We ran r2SCAN, harmonic on Y5AlSi6O21 in No. 5 and found that its ω_upper/ω_lower of the lowest phonon gap (r2SCAN, 1 if none) is 1.21, its phonon zero-point energy computed with the r2SCAN functional is 86.1 meV/atom and its entropy of lattice vibrations at 298 K at the r2SCAN level is 525 J/(mol K).
We ran r2SCAN, harmonic on In2SnO5 in No. 141 and found that its ω_upper/ω_lower of the lowest phonon gap (r2SCAN, 1 if none) is 1.23, its phonon zero-point energy computed with the r2SCAN functional is 61.1 meV/atom and its entropy of lattice vibrations at 298 K at the r2SCAN level is 187.2 J/(mol K).
When YPt2Zn3 in No. 191 is calculated with r2SCAN, harmonic, the ω_upper/ω_lower of the lowest phonon gap (r2SCAN, 1 if none) is 1.06, the phonon zero-point energy computed with the r2SCAN functional is 24.4 meV/atom and the entropy of lattice vibrations at 298 K at the r2SCAN level is 234.6 J/(mol K).
When Cs2HgSiTe4 in C2 is calculated with r2SCAN+rVV10, harmonic, the ω_upper/ω_lower of the lowest phonon gap (r2SCAN, 1 if none) is 2.2, the phonon zero-point energy computed with the r2SCAN functional is 19.0 meV/atom and the entropy of lattice vibrations at 298 K at the r2SCAN level is 420.0 J/(mol K).